compound	space group	case	experiment	functional	result
L12 Fe3Pt	-	+1% isotropic strain within the (111) plane	unstrained Fe3Pt (ordered fcc, Pm-3m): ordered moment 2.7 μB (for Fe)	LDA	density of states within about 0.2 eV of the Fermi level 1.335 states/eV per atom; mean Fermi velocity 2.779 10⁵ m/s; spin polarisation near the Fermi level -32.93 %; largest spin moment on one atom 2.583 μB
Rh4BeSi2	P4/mmm, No. 123	-	-	r2SCAN	energy of formation -0.88 eV per atom
AmTeO5	P-1, No. 2	-	-	r2SCAN	energy above hull 17 meV/atom; cohesive energy 4.52 eV/atom; density 7.79 g/cm³; formation energy with spin-orbit coupling -1.888 eV/atom
Na3CeSn2Se6	C2/m, No. 12	-	-	r²SCAN+rVV10	mean Bader charge (Na) 0.85 e; mean Bader charge (Ce) 1.83 e; mean Bader charge (Sn) 1.08 e; mean Bader charge (Se) -1.09 e
V2PdCu	P4/mmm, No. 123	-	-	PET-OMat-S (machine-learned potential)	volume 13.4 Å³ per atom
Sr2CaPd3As4	P-4m2, No. 115	-	-	r2SCAN	interband ε2 (0.5 eV) 38; interband ε2 (0.75 eV) 36; interband ε2 (1 eV) 25; interband ε2 (1.25 eV) 20; interband ε2 (1.5 eV) 9.3; interband ε2 (2 eV) 5.7
Nb2SiC	P6_3/mmc, No. 194	-	-	r2SCAN	bulk modulus 217 GPa
Rb3Sm2HoTe6	C2/m	-	-	r²SCAN+rVV10	nearest neighbours (Ho–Te) 3.09 Å; nearest neighbours (Sm–Te) 3.15 Å; nearest neighbours (Rb–Te) 3.60 Å
LaSc4Zn5	P4/mmm, No. 123	-	-	r2SCAN	mean interband ε2 from 800 to 2500 nm 21
NaGeNbO5	P2_1/c, No. 14	-	-	r2SCAN	strongest infrared line 650 cm-1; strongest infrared line's intensity 2152 km/mol; total infrared intensity 9170 km/mol; highest polar longitudinal frequency 939 cm-1
Cs3MnO3	P-1, No. 2	-	-	r²SCAN + spin-orbit coupling	magnetic anisotropy constant 0.63 MJ/m³; magnetic anisotropy energy 0.65 meV per magnetic atom
Ru2NbSi	P4/mmm, No. 123	-	-	r2SCAN	elastic constant (C11) 409 GPa; elastic constant (C12) 182 GPa; elastic constant (C13) 212 GPa; elastic constant (C33) 378 GPa; elastic constant (C44) 118 GPa; elastic constant (C66) 107 GPa
NbO(AsO4)	Pnma, No. 62	-	-	r2SCAN	volume 15.8 Å³ per atom
BaSrMnS3	Pnma, No. 62	-	-	r²SCAN+rVV10	vibrational free energy (50 K) 31 meV/atom; vibrational free energy (100 K) 27 meV/atom; vibrational free energy (200 K) 7 meV/atom; vibrational free energy (298 K) -23 meV/atom; vibrational free energy (600 K) -159 meV/atom; vibrational free energy (1000 K) -398 meV/atom
SrRuO3	P6_3mc, No. 186	at 5 GPa	-	HSE06	density of states within about 0.2 eV of the Fermi level 0.460 states/eV per atom
CdAl4As4Se	R3m, No. 160	-	-	r2SCAN	elastic constant (C11) 127 GPa; elastic constant (C12) 43.9 GPa; elastic constant (C13) 38.0 GPa; elastic constant (C33) 143 GPa; elastic constant (C44) 30.9 GPa; elastic constant (C14) -10.6 GPa